DFT results

r2SCAN+rVV10 predicts that triclinic C13H12ClN3O3S in P-1 has a conventional cell volume (Z = 2) of 661.3 Å³ and a volume per atom of 10.02 Å³.
r²SCAN gives rhombohedral Na3LiMo2O8 in R-3m a conventional cell volume (hexagonal axes) of 533.4 Å³ and a number of formula units Z of 3.
PET-OMat-S (machine-learned potential) predicts that orthorhombic B5PAs2Sb2 in Imm2 has a conventional cell volume (20 atoms) of 302.2 Å³.
PBEsol+D3(BJ) gives trigonal BeZn3S4 in P3m1 a conventional cell volume (Z = 1) of 140.1 Å³.
r²SCAN predicts that rhombohedral Pt3AuSb8 in R-3 has a conventional cell volume (hexagonal axes, Z = 3) of 847.8 Å³ and a volume per atom of 23.55 Å³.
MACE-MPA-0 (machine-learned potential) predicts that tetragonal YPdAl5 in P4/mmm has a conventional cell volume (7 atoms) of 128.6 Å³.
PBEsol gives ZnSiP2 in P-4m2 a conventional cell volume of 74.67 Å³, a number of atoms in the cell of 4 and a volume per atom of 18.67 Å³.
PBE gives tetragonal Pb3SnTi2O9 in P4/mmm a conventional cell volume of 194.8 Å³ and a number of formula units Z of 1.
r²SCAN predicts that tetragonal BeMgSe2 in P-4m2 has a conventional cell volume (4 atoms) of 85.90 Å³.
CHGNet 0.3.0+D3(BJ) (machine-learned potential) gives monoclinic Pb3Zr2TiO9 in Cm a conventional cell volume (30 atoms) of 423.5 Å³.
rev-vdW-DF2 predicts that 2H-niobium(IV) selenide has a conventional cell volume (Z = 2) of 128.6 Å³.
SevenNet-0 (machine-learned potential) gives cubic WZn3 in Pm-3m a conventional cell volume (4 atoms) of 57.93 Å³.
PET-MAD-S 1.6+D3(BJ) (machine-learned potential) predicts that SrH2SeS in P3m1 has a conventional cell volume of 114.3 Å³, a number of formula units Z of 1 and a volume per atom of 22.86 Å³.
PBEsol gives monoclinic W2AlInS8 in Cm a conventional cell volume of 453.3 Å³, a number of formula units Z of 2 and a volume per atom of 18.89 Å³.
r²SCAN predicts that monoclinic CuHgMn2O6 in C2/m has a conventional cell volume (20 atoms) of 288.6 Å³ and a volume per atom of 14.43 Å³.
r²SCAN predicts that orthorhombic LaB2C6 in Cmmm has a conventional cell volume (18 atoms) of 219.1 Å³.
r2SCAN+rVV10 gives tetragonal In4AsSe3 in I4/mmm a conventional cell volume (Z = 2) of 384.3 Å³ and a volume per atom of 24.02 Å³.
PBE+D3(BJ) gives monoclinic VPtTe4 in P2/m a conventional cell volume (6 atoms) of 148.2 Å³.
MACE-MPA-0 (machine-learned potential) predicts that antifluorite dirhodium phosphide has a conventional cell volume (12 atoms) of 168.4 Å³.
HSEsol gives trigonal SrMgAu2Si2 in P-3m1 a conventional cell volume of 118.5 Å³ and a number of atoms in the cell of 6.
PBEsol predicts that tetragonal Mg2HfPb in P4/mmm has a conventional cell volume of 85.57 Å³ and a number of atoms in the cell of 4.
HSE06 predicts that BaSr2Tc3O9 in I4/mmm has a conventional cell volume of 753.0 Å³ and a number of atoms in the cell of 60.
r2SCAN+rVV10 predicts that tetragonal Cu3Hg2In3Te8 in P-4 has a conventional cell volume of 495.7 Å³ and a number of atoms in the cell of 16.
r²SCAN gives orthorhombic NaAs in P212121 a conventional cell volume of 385.8 Å³ and a number of atoms in the cell of 16.